At the G0W0 from r2SCAN (with r2SCAN's spin-orbit coupling added) level, H6Li2N2Te (space group C2/m) shows a calculated G0W0+SOC direct band gap of 4.11 eV and a calculated difference between the direct and fundamental band gaps (G0W0+SOC) of 0.00 eV. At the G0W0 from r2SCAN level, O18S6 (space group R-3) shows a calculated G0W0+SOC direct band gap of 9.60 eV and a calculated difference between the direct and fundamental band gaps (G0W0+SOC) of 0.00 eV. According to G0W0 from r2SCAN (with r2SCAN's spin-orbit coupling added), HfInO4Rb (space group Pm) has a calculated G0W0+SOC direct band gap of 5.34 eV and a calculated difference between the direct and fundamental band gaps (G0W0+SOC) of 0.12 eV.